First-principles data

| Formula | Symmetry | Functional | NV (300 K) [cm⁻³] | Splitting between the top valence band and the next same-spin band [eV] | ΔE to VB top of opposite spin [eV] |
|---|---|---|---|---|---|
| UMgNa2Se4 | P2/m | r2SCAN+rVV10 | 2.1e+20 | 0.40 | 1.27 |